We ran r²SCAN on LiInP₂O₇ (lithium indium diphosphate) (P2₁) and found that its cell volume (22 atoms) is 278.1 Å³.
We ran HISS on TiIr2 (Cmmm) and found that its cell volume is 170.3 Å³ and its number of atoms in the cell is 12.